First-principles data

ordered Si0.5Ge0.5 (No. 187); r2SCAN meta-GGA; volume of the unit cell 85.32 Å³; number of atoms in the cell 4
NaK2PO4 (No. 82); r2SCAN+rVV10; volume of the unit cell 242.2 Å³; number of atoms in the cell 16; volume per atom 15.14 Å³
InAlBSb3 (Cm); r2SCAN meta-GGA; volume of the unit cell (24 atoms) 650.8 Å³; volume per atom 27.12 Å³
Al2InNP2 (No. 156); DFT (PBEsol); volume of the unit cell 220.3 Å³; number of atoms in the cell 12
CrLi3H2O2 (No. 139); r2SCAN meta-GGA; volume of the unit cell 124.3 Å³; number of atoms in the cell 16; volume per atom 7.770 Å³
PbPt4Dy (No. 216); r2SCAN meta-GGA; volume of the unit cell (24 atoms) 447.1 Å³; volume per atom 18.63 Å³
Ga2Ag3Sr2 (No. 63); r2SCAN meta-GGA; volume of the unit cell (28 atoms) 675.9 Å³
HfPt4Al3 (R-3m); r2SCAN meta-GGA; volume of the unit cell (hexagonal axes) 374.9 Å³; number of formula units Z 3
Bi4Ni3Nd3 (No. 220); r2SCAN meta-GGA; volume of the unit cell 950.8 Å³; number of formula units Z 4; volume per atom 23.77 Å³
V2SiN2S2 (No. 187); LAK; volume of the unit cell 82.52 Å³; number of atoms in the cell 7
NbTa2TiC4 (No. 10); DFT (PBEsol); volume of the unit cell (8 atoms) 85.89 Å³; volume per atom 10.74 Å³
In4NP3 (No. 25); optB88-vdW; volume of the unit cell (Z = 1) 191.4 Å³